DFT results

Task: estimate the r²SCAN result for ScNi2Si3 [I4/mmm].
Answer: unit cell volume 336.7 Å³ and number of formula units Z 4